Simulation summary

Compound	Symmetry	Functional	Unit cell volume [Å³]	Number of formula units Z
Sr<sub>2</sub>HfPtO<sub>6</sub>	C2/m	SevenNet-l3i5 (machine-learned potential)	265.2	2